Calculated properties

We ran r²SCAN on hexagonal Sr2PdAuP2 (strontium palladium gold phosphide) in No. 187 and found that its 11 component of the elastic stiffness tensor in Voigt notation is 160 GPa, its 12 component of the elastic stiffness tensor in Voigt notation is 76.2 GPa, its 13 component of the elastic stiffness tensor in Voigt notation is 34.2 GPa, its 33 component of the elastic stiffness tensor in Voigt notation is 105 GPa and its 44 component of the elastic stiffness tensor in Voigt notation is 33.6 GPa. We ran r²SCAN on orthorhombic Na4Cr2O8·3H2O in No. 43 and found that its 11 component of the elastic stiffness tensor in Voigt notation is 69.5 GPa, its 12 component of the elastic stiffness tensor in Voigt notation is 23.6 GPa, its 13 component of the elastic stiffness tensor in Voigt notation is 26.4 GPa, its 22 component of the elastic stiffness tensor in Voigt notation is 46.2 GPa, its 23 component of the elastic stiffness tensor in Voigt notation is 25.2 GPa and its 33 component of the elastic stiffness tensor in Voigt notation is 51.9 GPa. When ScPdCu in Cmcm is calculated with r²SCAN, the 11 component of the elastic stiffness tensor in Voigt notation is 184 GPa, the 12 component of the elastic stiffness tensor in Voigt notation is 95.6 GPa, the 13 component of the elastic stiffness tensor in Voigt notation is 118 GPa, the 22 component of the elastic stiffness tensor in Voigt notation is 157 GPa, the 23 component of the elastic stiffness tensor in Voigt notation is 96.3 GPa and the 33 component of the elastic stiffness tensor in Voigt notation is 158 GPa. We ran r²SCAN on CaMgPtGa in Cmc21 and found that its 11 component of the elastic stiffness tensor in Voigt notation is 98.3 GPa, its 12 component of the elastic stiffness tensor in Voigt notation is 40.0 GPa, its 13 component of the elastic stiffness tensor in Voigt notation is 72.8 GPa, its 22 component of the elastic stiffness tensor in Voigt notation is 84.3 GPa, its 23 component of the elastic stiffness tensor in Voigt notation is 30.7 GPa and its 33 component of the elastic stiffness tensor in Voigt notation is 90.4 GPa. We ran r²SCAN on Dy2S3 in Pnma and found that its 44 component of the elastic stiffness tensor in Voigt notation is 43.0 GPa, its 55 component of the elastic stiffness tensor in Voigt notation is 45.6 GPa and its 66 component of the elastic stiffness tensor in Voigt notation is 48.9 GPa. When monoclinic Tm5S7 (thulium sulfide) in No. 12 is calculated with r²SCAN, the 11 component of the elastic stiffness tensor in Voigt notation is 143 GPa, the 12 component of the elastic stiffness tensor in Voigt notation is 58.0 GPa, the 13 component of the elastic stiffness tensor in Voigt notation is 61.7 GPa, the 22 component of the elastic stiffness tensor in Voigt notation is 171 GPa, the 23 component of the elastic stiffness tensor in Voigt notation is 47.2 GPa and the 33 component of the elastic stiffness tensor in Voigt notation is 148 GPa. We ran r²SCAN on Sc2Co2Ga in Immm and found that its 11 component of the elastic stiffness tensor in Voigt notation is 194 GPa, its 12 component of the elastic stiffness tensor in Voigt notation is 90.2 GPa, its 13 component of the elastic stiffness tensor in Voigt notation is 88.2 GPa, its 22 component of the elastic stiffness tensor in Voigt notation is 218 GPa, its 23 component of the elastic stiffness tensor in Voigt notation is 59.4 GPa and its 33 component of the elastic stiffness tensor in Voigt notation is 163 GPa. When monoclinic Y6Bi3As2Te in No. 12 is calculated with r2SCAN+rVV10, the 11 component of the elastic stiffness tensor in Voigt notation is 156 GPa, the 12 component of the elastic stiffness tensor in Voigt notation is 23.4 GPa, the 13 component of the elastic stiffness tensor in Voigt notation is 26.7 GPa, the 22 component of the elastic stiffness tensor in Voigt notation is 124 GPa, the 23 component of the elastic stiffness tensor in Voigt notation is 59.2 GPa and the 33 component of the elastic stiffness tensor in Voigt notation is 120 GPa. When monoclinic BaTeSe3 in No. 14 is calculated with r2SCAN+rVV10, the 46 component of the elastic stiffness tensor in Voigt notation is -7.9 GPa. When cubic intermetallic Nb6NiIr in No. 200 is calculated with r²SCAN, the 11 component of the elastic stiffness tensor in Voigt notation is 403 GPa, the 12 component of the elastic stiffness tensor in Voigt notation is 118 GPa and the 44 component of the elastic stiffness tensor in Voigt notation is 71.4 GPa. We ran r²SCAN on TaPd5Al in P4/mmm and found that its 11 component of the elastic stiffness tensor in Voigt notation is 266 GPa, its 12 component of the elastic stiffness tensor in Voigt notation is 148 GPa, its 13 component of the elastic stiffness tensor in Voigt notation is 143 GPa, its 33 component of the elastic stiffness tensor in Voigt notation is 252 GPa, its 44 component of the elastic stiffness tensor in Voigt notation is 89.9 GPa and its 66 component of the elastic stiffness tensor in Voigt notation is 88.7 GPa. When rhombohedral Zr3ON in No. 148 is calculated with r²SCAN, the 15 component of the elastic stiffness tensor in Voigt notation is 5.9 GPa. We ran r²SCAN on orthorhombic GeS (germanium monosulfide) in No. 19 (remark: elastically unstable) and found that its 44 component of the elastic stiffness tensor in Voigt notation is 12.5 GPa, its 55 component of the elastic stiffness tensor in Voigt notation is 9.8 GPa and its 66 component of the elastic stiffness tensor in Voigt notation is -4.7 GPa. When tetragonal intermetallic SrZrPt2 in No. 123 is calculated with r²SCAN, the 11 component of the elastic stiffness tensor in Voigt notation is 157 GPa, the 12 component of the elastic stiffness tensor in Voigt notation is 80.6 GPa, the 13 component of the elastic stiffness tensor in Voigt notation is 57.7 GPa, the 33 component of the elastic stiffness tensor in Voigt notation is 160 GPa, the 44 component of the elastic stiffness tensor in Voigt notation is 29.9 GPa and the 66 component of the elastic stiffness tensor in Voigt notation is 44.7 GPa. We ran r2SCAN+rVV10 on triclinic BaP15 (barium phosphide) in No. 2 and found that its 45 component of the elastic stiffness tensor in Voigt notation is -0.8 GPa, its 46 component of the elastic stiffness tensor in Voigt notation is -2.8 GPa and its 56 component of the elastic stiffness tensor in Voigt notation is -8.2 GPa. When tetragonal Ta2MnFe5B2 (tantalum manganese iron boride) in No. 127 is calculated with r²SCAN, the 11 component of the elastic stiffness tensor in Voigt notation is 391 GPa, the 12 component of the elastic stiffness tensor in Voigt notation is 130 GPa, the 13 component of the elastic stiffness tensor in Voigt notation is 127 GPa, the 33 component of the elastic stiffness tensor in Voigt notation is 273 GPa, the 44 component of the elastic stiffness tensor in Voigt notation is 155 GPa and the 66 component of the elastic stiffness tensor in Voigt notation is 154 GPa. We ran r2SCAN+rVV10 on C15H12N2OS in P-1 and found that its 24 component of the elastic stiffness tensor in Voigt notation is -1.2 GPa, its 25 component of the elastic stiffness tensor in Voigt notation is 1.3 GPa, its 26 component of the elastic stiffness tensor in Voigt notation is -3.3 GPa, its 34 component of the elastic stiffness tensor in Voigt notation is 0.6 GPa, its 35 component of the elastic stiffness tensor in Voigt notation is -1.4 GPa and its 36 component of the elastic stiffness tensor in Voigt notation is 2.0 GPa. We ran r2SCAN+rVV10 on monoclinic CuSe2Cl in No. 14 and found that its 46 component of the elastic stiffness tensor in Voigt notation is 1.8 GPa. When orthorhombic intermetallic YMgInAl in No. 47 is calculated with r²SCAN, the 44 component of the elastic stiffness tensor in Voigt notation is 56.1 GPa, the 55 component of the elastic stiffness tensor in Voigt notation is 59.9 GPa and the 66 component of the elastic stiffness tensor in Voigt notation is 56.1 GPa. When orthorhombic intermetallic LaYRhPd in No. 38 is calculated with r²SCAN, the 44 component of the elastic stiffness tensor in Voigt notation is 24.7 GPa, the 55 component of the elastic stiffness tensor in Voigt notation is 43.5 GPa and the 66 component of the elastic stiffness tensor in Voigt notation is 31.2 GPa. We ran r²SCAN on trigonal AlSiCN in No. 156 and found that its 11 component of the elastic stiffness tensor in Voigt notation is 469 GPa, its 12 component of the elastic stiffness tensor in Voigt notation is 120 GPa, its 13 component of the elastic stiffness tensor in Voigt notation is 80.5 GPa, its 33 component of the elastic stiffness tensor in Voigt notation is 458 GPa, its 44 component of the elastic stiffness tensor in Voigt notation is 127 GPa and its 14 component of the elastic stiffness tensor in Voigt notation is -7.1 GPa. When orthorhombic ordered Pd3Ga0.5Al0.5 in No. 65 is calculated with r²SCAN, the 11 component of the elastic stiffness tensor in Voigt notation is 223 GPa, the 12 component of the elastic stiffness tensor in Voigt notation is 146 GPa, the 13 component of the elastic stiffness tensor in Voigt notation is 143 GPa, the 22 component of the elastic stiffness tensor in Voigt notation is 222 GPa, the 23 component of the elastic stiffness tensor in Voigt notation is 137 GPa and the 33 component of the elastic stiffness tensor in Voigt notation is 247 GPa. When orthorhombic ZrMnB4 (zirconium manganese boride) in No. 55 is calculated with r²SCAN, the 44 component of the elastic stiffness tensor in Voigt notation is 191 GPa, the 55 component of the elastic stiffness tensor in Voigt notation is 198 GPa and the 66 component of the elastic stiffness tensor in Voigt notation is 249 GPa. We ran r2SCAN+rVV10 on triclinic C23H34O3 in No. 1 and found that its 24 component of the elastic stiffness tensor in Voigt notation is 3.0 GPa, its 25 component of the elastic stiffness tensor in Voigt notation is -2.2 GPa, its 26 component of the elastic stiffness tensor in Voigt notation is 1.0 GPa, its 34 component of the elastic stiffness tensor in Voigt notation is 4.4 GPa, its 35 component of the elastic stiffness tensor in Voigt notation is -3.1 GPa and its 36 component of the elastic stiffness tensor in Voigt notation is -3.0 GPa.